Simulation summary

Calculations on ScAlN2(010) (Pmc2_1) [wurtzite (10-10)] with a PbSe(100) (Fm-3m) overlayer with r2SCAN+rVV10 with HSE06 band edges yield a valence offset (film less substrate) of 1.23 eV.

Calculations on trigonal BaMgCr2O8 (barium magnesium chromium oxide) (P-3m1, #164) with r²SCAN yield a bulk over shear modulus of 2.26, a longitudinal sound speed of 5.40 km/s, a transverse sound speed of 2.85 km/s, a mean sound speed of 3.18 km/s, a Debye temperature of 381 K and a minimum lattice thermal conductivity of 1.0 W/(m K).

With r2SCAN+U, we obtain for orthorhombic LaCo2CmO6 (Pmc2_1, #26) an energy above hull of 19 meV/atom, a density of 9.02 g/cm³, a net moment of 0.00 μB per formula unit and a formation energy with spin-orbit coupling of -2.469 eV/atom.

With r²SCAN, we obtain for SiP4 (R-3m) a formation energy of 0.15 eV per atom.

With r²SCAN, we obtain for the (110) surface of Ca2Ni3 (Cmce) (ending in half a plane of Ni over CaNi) a work function of 3.08 eV.

With r2SCAN+rVV10, we obtain for rhombohedral Rb3SbO3Se (R3c, #161) a calculated least direct gap with spin-orbit coupling of 2.87 eV.

Calculations on tetragonal BaNbNO2 (P4mm, #99) with HSE06 yield a calculated smallest direct gap of 3.023 eV.

Calculations on BaCaLaBiO6 (P-1) with r²SCAN yield an electrons per atom (filled shells, Ba 5p) of 5.9, a band centre from the valence band top (filled shells, Ba 5p) of -10.26 eV, an electrons per atom (filled shells, La 5d) of 1.3, a band centre from the valence band top (filled shells, La 5d) of -2.00 eV, an electrons per atom (filled shells, La 4f) of 0.3 and a band centre from the valence band top (filled shells, La 4f) of -1.00 eV.

Calculations on monoclinic Tl2ZnCl4 (thallium zinc chloride) (P2_1/m, #11) with r2SCAN+rVV10 shifted to the HSE06 gap yield an onset of direct absorption at 1 per μm of 4.68 eV, a calculated onset above band gap of 0.16 eV, an onset of direct absorption at 10 per μm of 5.07 eV, a direct absorption at 589 nm of 0.00 per μm and an efficiency of an ideal solar cell 0.5 μm thick by direct absorption of 0.0 %.

Calculations on orthorhombic Sc-Cu compound Sc2Cu (Cmcm, #63) with r²SCAN yield a states at the Fermi level per eV per atom of its element (Sc 3d) of 1.11 and a states at the Fermi level per eV per atom of its element (Cu 3d) of 0.13.

Calculations on orthorhombic Y-Al compound Y2Al3 (Fdd2, #43) with r²SCAN yield a bulk modulus of 74 GPa.

With r²SCAN, we obtain for orthorhombic Ca-La-Sn compound CaLaSn4 (Cmcm, #63) a states at the Fermi level of 0.51 per eV per atom.

With r²SCAN, we obtain for tetragonal Hf-Zr-Co-Pd compound Hf5Zr2Co2Pd (P4/mbm, #127) a volume of 19.2 Å³ per atom.

With HSE06, we obtain for monoclinic K2Hf3O6(O2) (C2/m, #12) a calculated band gap of 3.60 eV.

With r²SCAN, we obtain for tetragonal CaVNiAs2 (calcium vanadium nickel arsenide) (I-4m2, #119) a volume of 18.4 Å³ per atom.

With HISS, we obtain for monoclinic ordered In0.5Ga0.5As0.25P0.5Sb0.25 (P2, #3) a calculated band gap of 0.97 eV.

Calculations on FeCo2InC (P4/mmm) with r²SCAN yield a field gradient Vzz (Fe) of -12.9 ×10²¹ V/m², a field gradient's asymmetry (Fe) of 0.00, a field gradient Vzz (Co) of 3.06 ×10²¹ V/m², a field gradient's asymmetry (Co) of 0.83, a quadrupole coupling size (Co) of 31.1 MHz and a highest NQR line (Co) of 6.17 MHz.

With rev-vdW-DF2, we obtain for monoclinic TiSeS2 (P2_1/m, #11) a formation energy of -1.02 eV per atom.

With r²SCAN, we obtain for orthorhombic Cr-Rh-Zn compound CrRh6Zn5 (Cmmm, #65) an elastic constant (C11) of 329 GPa, an elastic constant (C12) of 101 GPa, an elastic constant (C13) of 164 GPa, an elastic constant (C22) of 329 GPa, an elastic constant (C23) of 161 GPa and an elastic constant (C33) of 269 GPa.

With r²SCAN, we obtain for Sr3YFe4Sn12 (Pm-3n) a density of 6.94 g/cm³, an energy above competing phases of 197 meV/atom, a cohesive energy of 3.54 eV/atom and a states at Fermi level of 0.50 per eV per atom.

Calculations on triclinic H2ScBr5 (P1, #1) with rVV10 (remark: without LO-TO splitting) yield a highest zone-center phonon of 1678 cm⁻¹.

With r2SCAN with HSE06 band edges, we obtain for V_B in tetragonal Cu2AlBS4 (I-4, #82) a unpaired electrons (charge 0) of 1, a unpaired electrons (charge -1) of 2, a unpaired electrons (charge -2) of 1 and a unpaired electrons (charge -3) of 0.00.

With HSE06, we obtain for Fe_Zr in orthorhombic CaZrO3 an emission width at 300 K (hole capture at charge -2) of 0.73 eV.

With r²SCAN, we obtain for monoclinic Sr-Ni compound SrNi2 (C2/m, #12) a colour CIELAB (L*) of 77, a colour CIELAB (a*) of 2, a colour CIELAB (b*) of 0.00 and a colour CIELAB (C*) of 2.

Calculations on Zr(10-11) (P6_3/mmc) grown on Nb5Ge3(101) (I4/mcm) with r2SCAN+rVV10 yield a work of separation of 3.99 J/m², a shortest distance across of 2.71 Å and a contact potential of -0.0147 eV.

With r2SCAN+U, we obtain for rhombohedral ordered CrBr1.5Cl1.5 (R32, #155) a shear modulus of 21 GPa and a Young's modulus of 51 GPa.

Calculations on orthorhombic YIn2IO8 (Cmmm, #65) with r2SCAN with spin–orbit coupling yield a valence spin splitting of 0.00 meV, a valence spin splitting coefficient α of 0.00 eV Å, a conduction spin splitting of 0.00 meV and a conduction spin splitting coefficient α of 0.00 eV Å.

Calculations on tetragonal Hf-Au-In compound Hf4AuIn (P4/mmm, #123) with r²SCAN yield an absorption of a small sphere in water (400 to 700 nm) of 12 μm²/μm³ and an absorption of a small sphere in water (700 to 1350 nm) of 4.6 μm²/μm³.

With r2SCAN+rVV10, we obtain for Hf2Si(101) (I4/mcm) grown on AlInN2(110) (Pmc2_1) [wurtzite (10-10)] (remark: this method failed a lab check: work of separation) a work of separation of 2.49 J/m².

With GGA-PBEsol, we obtain for ScTaAl4 (F-43m) a lowest optical phonon at the zone centre (negative if imaginary) of 132.2 cm⁻¹.

With r2SCAN+rVV10, we obtain for tetragonal C8H24N2O4S (P4_2/nmc, #137) a bulk modulus of 20 GPa.

Calculations on monoclinic K3MnPu2S6 (potassium manganese plutonium sulfide) (C2/m, #12) with r2SCAN+rVV10 yield an energy above hull of 17 meV/atom, a cohesive energy of 4.37 eV/atom, a density of 4.71 g/cm³ and a formation energy with spin-orbit coupling of -1.705 eV/atom.